According to DFT (PBEsol), neutral interstitial In in Sc₂InN (R3̄m) (28-atom cell, μi = μi(pure element)) has a defect formation energy of 3.01 eV. At the DFT (PBEsol) level, a neutral Ga-on-Rh antisite defect (site 3 of 3) in Y₆Rh₅Ga (C2/m) (24-atom cell, μi = μi(pure element)) shows a defect formation energy of 0.37 eV. According to SevenNet-0+D3(BJ) (machine-learned potential), a neutral vacant Br site in Rb₂NaRhBr₆ (P3̄m1) (30-atom cell, μi = μi(pure element)) has a defect formation energy of 1.40 eV. At the DFT (PBEsol) level, a neutral vacant Al site (next to 8 Al, 2 Cu and 2 Ta) in TaCuAl₆ (P4/mmm) (32-atom cell, μi = μi(pure element)) shows a defect formation energy of 0.63 eV.